Calculated properties

Compound & Symmetry & System & Theory & Median MFP of heat-carrying phonons [nm] & Median v$_g$ (heat carriers) [km s⁻¹] & Thermal-conductivity-weighted median phonon lifetime [ps] \\
\hline
LiZnPS$_4$ (lithium zinc thiophosphate) & I-4 & T = 300 K & r2SCAN meta-GGA & 59 & 2.5 & 21 \\
VSb$_3$Se$_8$ & R-3m & T = 600 K & r²SCAN+rVV10 & 28 & 2.3 & 11 \\
AgAl5Te8 & P-42m & at 300 K & r²SCAN+rVV10 & 33 & 1.5 & 21 \\
Cd$_2$Ba$_2$O$_2$TeSe & P3m1 & T = 300 K & r²SCAN+rVV10 & 18 & 1.7 & 12 \\
FeCaF$_5$ & P2$_1$/c & T = 300 K & r²SCAN+U & 10 & 2.4 & 3.0 \\
perovskite FeMn$_2$SbO$_6$ & - & T = 300 K & r²SCAN+U & 17 & 3.2 & 5.1 \\
CuBa$_2$O$_2$Cl & R-3m & T = 300 K & r2SCAN meta-GGA & 17 & 1.8 & 9.1 \\
Mn$_2$PS$_6$ & P-31m & T = 300 K & r²SCAN+rVV10 & 70 & 3.7 & 16 \\
Hf$_3$O$_3$N$_2$ & Cmcm & T = 300 K & r2SCAN meta-GGA & 100 & 2.8 & 30 \\
Ba$_3$SeF$_3$ & R-3 & T = 300 K & r²SCAN+rVV10 & 67 & 2.0 & 29 \\
rhombohedral boron carbide & - & T = 300 K & r2SCAN meta-GGA & 350 & 8.0 & 41 \\
cubic Sn$_2$K$_2$O$_3$ & - & T = 300 K & r2SCAN meta-GGA & 22 & 1.9 & 11 \\
BeZn$_3$S$_4$ & P-43m & T = 600 K & r2SCAN meta-GGA & 66 & 3.0 & 20 \\
Al$_3$GaO$_6$ & P-1 & T = 300 K & r2SCAN meta-GGA & 98 & 4.7 & 16 \\
Ca$_2$Sr$_2$Sb$_2$O & I4/mmm & T = 600 K & r²SCAN+rVV10 & 14 & 2.5 & 5.5 \\
Ba3ZrIr2O9 & P63/mmc & at 300 K & r2SCAN meta-GGA & 35 & 2.6 & 14 \\